Within DFT (r2SCAN), Cd1 Cr1 O6 Pu1 (space group P$\bar{3}$1c) is found to have a local magnetic moment on Cr of 2.11 μ_B, a local magnetic moment on Pu of 1.68 μ_B and a local magnetic moment on O of -0.09 μ_B.
C$_{12}$H$_{12}$Br$_2$N$_2$Zn (space group P$\bar{1}$) was studied in r²SCAN+rVV10, where its N 2p electron count per atom (filled states) equals 3.7, its N 2p-band center vs. VBM (occupied states) equals -4.38 eV, its H 1s electron count per atom (filled states) equals 0.7, its H 1s-band center vs. VBM (occupied states) equals -5.29 eV, its Zn 3d electron count per atom (filled states) equals 10 and its Zn 3d-band center vs. VBM (occupied states) equals -4.72 eV.